Calculated properties

Compound & Symmetry & System & Method & Remark & Static dielectric constant \\
\hline
Ba$_{3}$BrCl$_{5}$ & Amm2, orthorhombic & - & r2SCAN meta-GGA & - & 11.5 \\
Ba$_{3}$S$_{7}$Zr$_{2}$ & I4/mmm, tetragonal & - & r²SCAN and r²SCAN+rVV10 & - & 49.6 \\
AlInO$_{6}$W & P$\bar{3}$1c, trigonal & +3% (0001) biaxial strain & DFT (PBEsol) & - & 27.4 \\
C$_{2}$F$_{4}$Lu$_{3}$Sc & Cm, monoclinic & - & DFT (PBEsol) & doubtful & 24.6 \\
BeCdS$_{2}$ & Pmc2$_{1}$, orthorhombic & - & r2SCAN meta-GGA & - & 8.8 \\
CrMgS$_{4}$Sc & Imma, orthorhombic & - & r²SCAN and PBEsol+U & - & 12.8 \\
CoMg$_{14}$MnO$_{16}$ & P4/mmm, tetragonal & - & r²SCAN+U and HSE06 & - & 10.5 \\
MgCl2 & Fd-3m & - & PBE0 & - & 5.2 \\